Computed values

Li6Sr3Nb2O11 (Pmma); r2SCAN; energy above hull: 0.0 meV/atom; cohesive energy: 5.43 eV/atom; density: 4.33 g/cm³
gadolinium diiodide (R3m); r²SCAN+rVV10; energy above hull: 0.0 meV/atom; cohesive energy: 3.93 eV/atom; density: 6.24 g/cm³; formation energy with spin-orbit coupling: -1.516 eV/atom
K3Tl2AgCl6 (C2/m); r²SCAN+rVV10; energy above hull: 47 meV/atom; cohesive energy: 3.16 eV/atom; density: 4.02 g/cm³; formation energy with spin-orbit coupling: -1.588 eV/atom
kyawthuite (bismuth antimonate); r2SCAN; energy above hull: 61 meV/atom; cohesive energy: 4.15 eV/atom; density: 8.11 g/cm³; formation energy with spin-orbit coupling: -1.361 eV/atom
Fr2VCl6 (I4/mmm); r²SCAN+U+rVV10; energy above hull: 0.0 meV/atom; density: 4.34 g/cm³; formation energy with spin-orbit coupling: -1.798 eV/atom
K3CePu2Se6 (C2/m); r²SCAN+rVV10; energy above hull: 0.0 meV/atom; cohesive energy: 4.46 eV/atom; density: 5.55 g/cm³; formation energy with spin-orbit coupling: -1.880 eV/atom
α-LiSiON; r2SCAN; energy above hull: 0.0 meV/atom; cohesive energy: 5.51 eV/atom; density: 2.76 g/cm³
Na6BiF12 (P-1); r2SCAN; energy above hull: 80 meV/atom; cohesive energy: 3.50 eV/atom; density: 3.61 g/cm³; formation energy with spin-orbit coupling: -2.457 eV/atom
SrMg3GeN4 (Cm); r2SCAN; energy above hull: 66 meV/atom; cohesive energy: 4.16 eV/atom; density: 4.07 g/cm³
carbon (Immm); r²SCAN+rVV10; energy above hull: 426 meV/atom; cohesive energy: 7.28 eV/atom; density: 1.95 g/cm³ [observed: density = 2.25 g/cm³ (3D-polymerized body-centred orthorhombic, phase C, polycrystal, quenched from 13 GPa, 670 K, direct density measurement); C (phase not stated): cohesive energy = 716.67 kJ/mol (sublimation enthalpy at 298 K, not 0 K)]
CeZrSe4 (C2/m); r²SCAN+rVV10; energy above hull: 130 meV/atom; cohesive energy: 5.15 eV/atom; density: 5.29 g/cm³
BaFeP2O7 (P21/c); r²SCAN+U; energy above hull: 0.0 meV/atom; density: 4.03 g/cm³
KNaHfO3 (C2/c); r2SCAN; energy above hull: 60 meV/atom; cohesive energy: 5.55 eV/atom; density: 5.01 g/cm³; formation energy with spin-orbit coupling: -2.743 eV/atom
La2OSeF2 (P63/m); r2SCAN; energy above hull: 0.0 meV/atom; cohesive energy: 6.28 eV/atom; density: 5.97 g/cm³
La2N2S (C2/c); r2SCAN; energy above hull: 0.0 meV/atom; cohesive energy: 5.87 eV/atom; density: 5.86 g/cm³
Ra3Fe3TaSi2O14 (P321); r²SCAN+U; energy above hull: 0.0 meV/atom; density: 6.23 g/cm³; formation energy with spin-orbit coupling: -2.773 eV/atom
RbNaTlSb (R3m); r²SCAN+rVV10; energy above hull: 30 meV/atom; cohesive energy: 2.18 eV/atom; density: 4.94 g/cm³; formation energy with spin-orbit coupling: -0.406 eV/atom
NaCuCl3 (P-1); r²SCAN+U+rVV10; energy above hull: 36 meV/atom; density: 2.87 g/cm³
K2BiScSe4 (P2/m); r²SCAN+rVV10; energy above hull: 11 meV/atom; cohesive energy: 3.82 eV/atom; density: 4.82 g/cm³; formation energy with spin-orbit coupling: -1.358 eV/atom
Ag2NiGaF8 (P2/m); r²SCAN+U; energy above hull: 55 meV/atom; density: 5.12 g/cm³
C14H19NO2 (P21); r²SCAN+rVV10; energy above hull: 137 meV/atom; cohesive energy: 4.71 eV/atom; density: 1.24 g/cm³
Ag2ZrF7 (C2/c); r2SCAN; energy above hull: 16 meV/atom; cohesive energy: 4.42 eV/atom; density: 6.08 g/cm³
LiBr·H2O (Cmcm); r2SCAN; energy above hull: 0.0 meV/atom; cohesive energy: 3.44 eV/atom; density: 2.75 g/cm³ [observed: LiBr(H2O) (phase not stated): density = 2.51 g/cm³]
NaAlP2S6 (Fdd2); r2SCAN; energy above hull: 0.0 meV/atom; cohesive energy: 3.69 eV/atom; density: 2.14 g/cm³
Ca2In2O5 (Ima2); r2SCAN; energy above hull: 101 meV/atom; cohesive energy: 4.95 eV/atom; density: 5.08 g/cm³
Ca10(PO4)6Se (P-3); r2SCAN; energy above hull: 0.0 meV/atom; cohesive energy: 5.85 eV/atom; density: 3.27 g/cm³
Y3SeBr4Cl3 (P3m1); r²SCAN+rVV10; energy above hull: 45 meV/atom; cohesive energy: 4.63 eV/atom; density: 3.66 g/cm³
K3ScF6 (P21/c); r2SCAN; energy above hull: 0.0 meV/atom; cohesive energy: 4.75 eV/atom; density: 2.67 g/cm³
FeMoCl6 (P-31c); r²SCAN+U+rVV10; energy above hull: 0.0 meV/atom; density: 3.18 g/cm³
CsCoMnCl6 (C2); r²SCAN+U+rVV10; energy above hull: 63 meV/atom; density: 2.88 g/cm³
CaAg2MnBr6 (R-3); r²SCAN+U+rVV10; energy above hull: 33 meV/atom; density: 4.77 g/cm³
KCo2PdCl8 (P-1); r²SCAN+U+rVV10; energy above hull: 103 meV/atom; density: 3.17 g/cm³